PET-OMat-S (machine-learned potential) run on strontium aluminate in P2_1 finished: unit cell volume = 396.2 Å³, number of atoms in the cell = 28
PBEsol run on Pd2Pb3 in P-3m1 finished: unit cell volume (Z = 1) = 115.7 Å³
LDA run on Cd3HgS2Se2 in R3m finished: unit cell volume (hexagonal axes) = 620.6 Å³, number of atoms in the cell = 24
PBEsol run on monoclinic copper germanium sulfide in Cc finished: unit cell volume = 434.2 Å³, number of atoms in the cell = 24
rev-vdW-DF2 run on mercury(I) fluoride in P6_3mc finished: unit cell volume = 70.57 Å³, number of atoms in the cell = 4
MACE-MPA-0 (machine-learned potential) run on CrMnAs2 in Pmn2_1 finished: unit cell volume (8 atoms) = 121.0 Å³
HSE06 run on Rb2PtAs2 in Cmcm finished: unit cell volume (20 atoms) = 609.0 Å³
r2SCAN run on CsInO2 in Pbca finished: unit cell volume (Z = 16) = 1350 Å³, volume per atom = 21.10 Å³
r2SCAN+U run on spinel magnesium cobaltite finished: unit cell volume = 529.2 Å³, number of atoms in the cell = 56
r2SCAN+rVV10 run on barium tetrachloroaluminate in P2/c finished: unit cell volume (22 atoms) = 649.2 Å³
rVV10 run on Ge2SSe in P2_1/m finished: unit cell volume = 188.8 Å³, number of formula units Z = 2
HSE06+D3 run on TiSHCl in R3m finished: unit cell volume (hexagonal axes) = 175.1 Å³, number of formula units Z = 3
PBEsol run on stannite Ag2ZnGeSe4 finished: unit cell volume = 387.6 Å³, number of formula units Z = 2
r2SCAN run on NaMgSb in P4/nmm finished: unit cell volume (Z = 2) = 163.7 Å³
PBEsol run on RuCoSi4 in R-3m finished: unit cell volume (hexagonal axes, 36 atoms) = 489.2 Å³
r2SCAN+SOC run on V3WGa2C2 in P3m1 finished: unit cell volume = 97.08 Å³, number of formula units Z = 1
r2SCAN run on BaMg2I6 in P-31m finished: unit cell volume (9 atoms) = 373.1 Å³
HSE06 run on Pb2GeSn in R-3m finished: unit cell volume (hexagonal axes) = 843.0 Å³, number of formula units Z = 6, volume per atom = 35.12 Å³
PBEsol run on lead dichloride in Fm-3m finished: unit cell volume (Z = 4) = 331.4 Å³
r2SCAN run on NiTaTe2 in Pmna finished: unit cell volume = 379.7 Å³, number of formula units Z = 4
MACE-MPA-0 (machine-learned potential) run on Ti3V2Hf3 in Immm finished: unit cell volume = 290.0 Å³, number of atoms in the cell = 16, volume per atom = 18.13 Å³
SevenNet-l3i5 (machine-learned potential) run on Ti2Cr in Cmcm finished: unit cell volume (12 atoms) = 179.0 Å³, volume per atom = 14.92 Å³
PBEsol run on Sr3Pb2Nb4O15 in P3m1 finished: unit cell volume (Z = 1) = 317.5 Å³, volume per atom = 13.23 Å³
r2SCAN+rVV10 run on NaPtSb in P6_3/mmc finished: unit cell volume (6 atoms) = 114.9 Å³, volume per atom = 19.15 Å³
r2SCAN run on La3Pd2Al9 in Immm finished: unit cell volume (Z = 2) = 571.8 Å³
r2SCAN+rVV10 run on rubidium hydride in Pm-3m finished: unit cell volume (Z = 1) = 44.04 Å³
r2SCAN run on SnSi2Ge2O9 in C2 finished: unit cell volume = 335.9 Å³, number of atoms in the cell = 28
TM run on SrMg6Al2 in P4/mmm finished: unit cell volume = 212.5 Å³, number of atoms in the cell = 9, volume per atom = 23.61 Å³
revPBE run on ZrGeSi2O8 in C2 finished: unit cell volume = 454.3 Å³, number of atoms in the cell = 24
r2SCAN+U+rVV10 run on Cu2CrCl6 in P-1 finished: unit cell volume (9 atoms) = 184.6 Å³, volume per atom = 20.51 Å³
r2SCAN run on SrCa2IrO6 in P2_1/c finished: unit cell volume = 273.0 Å³, number of formula units Z = 2, volume per atom = 13.65 Å³
r2SCAN run on Pt12Si5 in I4/m finished: unit cell volume = 501.8 Å³, number of atoms in the cell = 34